| crystal | symmetry | functional | volume of the conventional unit cell (Z = 4) [Å³] | volume per atom [Å³] |
|---|---|---|---|---|
| ScTe | #194 | DFT (r2SCAN) | 203.4 | 25.42 |